Pd$_5$Pt$_4$Ag (space group P4/mmm, No. 123) was studied in r²SCAN, where its abs. cross section per particle volume (small sphere in water, 400–700 nm) equals 14 μm²/μm³ and its abs. cross section per particle volume (small sphere in water, 700–1350 nm) equals 2.5 μm²/μm³.